Simulation summary

When the (121) surface of HgIn4Te3 [P2/c] is calculated with r2SCAN, the E_vac − E_F is 4.31 eV.